Computed values

hexagonal Th6TcPb2 (space group #189) by r²SCAN -> absorption of a small sphere in water (400 to 700 nm) 14 μm²/μm³, absorption of a small sphere in water (700 to 1350 nm) 3.4 μm²/μm³
tetragonal Pd2ZnAl2 (space group #127) by r²SCAN -> absorption of a small sphere in water (400 to 700 nm) 12 μm²/μm³, absorption of a small sphere in water (700 to 1350 nm) 6.2 μm²/μm³
RuBiAs (space group P21/c) by r²SCAN -> absorption of a small sphere in water (400 to 700 nm) 9.4 μm²/μm³, absorption of a small sphere in water (700 to 1350 nm) 5.6 μm²/μm³
Sr2PdGa10 (space group I4/mmm) by r²SCAN -> absorption of a small sphere in water (400 to 700 nm) 12 μm²/μm³, absorption of a small sphere in water (700 to 1350 nm) 5.3 μm²/μm³
tetragonal MgGaSn2 (space group #123) by r²SCAN -> absorption of a small sphere in water (400 to 700 nm) 5.6 μm²/μm³, absorption of a small sphere in water (700 to 1350 nm) 1.1 μm²/μm³
tetragonal Sc4PtAg3 (space group #123) by r²SCAN -> absorption of a small sphere in water (400 to 700 nm) 29 μm²/μm³, absorption of a small sphere in water (700 to 1350 nm) 9.1 μm²/μm³
cubic Zr2TcIr (space group #225) by r²SCAN -> absorption of a small sphere in water (400 to 700 nm) 8.8 μm²/μm³, absorption of a small sphere in water (700 to 1350 nm) 4.3 μm²/μm³
tetragonal La2Pt4Ge3Si (space group #115) by r²SCAN -> absorption of a small sphere in water (400 to 700 nm) 20 μm²/μm³, absorption of a small sphere in water (700 to 1350 nm) 7.3 μm²/μm³
tetragonal LaSc5Rh4 (space group #123) by r²SCAN -> absorption of a small sphere in water (400 to 700 nm) 24 μm²/μm³, absorption of a small sphere in water (700 to 1350 nm) 5.6 μm²/μm³
La4Pd12Ga (space group Im-3m) by r²SCAN -> absorption of a small sphere in water (400 to 700 nm) 12 μm²/μm³, absorption of a small sphere in water (700 to 1350 nm) 6.1 μm²/μm³
monoclinic Hf2Pd3Au4 (space group #12) by r²SCAN -> absorption of a small sphere in water (400 to 700 nm) 11 μm²/μm³, absorption of a small sphere in water (700 to 1350 nm) 5.4 μm²/μm³
tetragonal EuRu2As2 (space group #139) by r²SCAN -> absorption of a small sphere in water (400 to 700 nm) 17 μm²/μm³, absorption of a small sphere in water (700 to 1350 nm) 6.6 μm²/μm³
tetragonal Ti4WGa3 (space group #139) by r²SCAN -> absorption of a small sphere in water (400 to 700 nm) 9.7 μm²/μm³, absorption of a small sphere in water (700 to 1350 nm) 3.3 μm²/μm³
Y3GeSe2 (space group P-3m1) by r²SCAN -> absorption of a small sphere in water (400 to 700 nm) 17 μm²/μm³, absorption of a small sphere in water (700 to 1350 nm) 13 μm²/μm³
orthorhombic Ni5Al3Ge2 (space group #63) by r²SCAN -> absorption of a small sphere in water (400 to 700 nm) 18 μm²/μm³, absorption of a small sphere in water (700 to 1350 nm) 6.6 μm²/μm³
tetragonal V2S (space group #129) by r2SCAN+rVV10 -> absorption of a small sphere in water (400 to 700 nm) 13 μm²/μm³, absorption of a small sphere in water (700 to 1350 nm) 5.2 μm²/μm³